First-principles data

compound, symmetry, method, result
intermetallic AuSn2, "Fm-3m, #225", r2SCAN, volume of the unit cell (12 atoms) 303.8 Å³
Ta4Cu, Fmmm, PET-OMAD-S (machine-learned potential), volume of the unit cell 330.1 Å³; number of formula units Z 4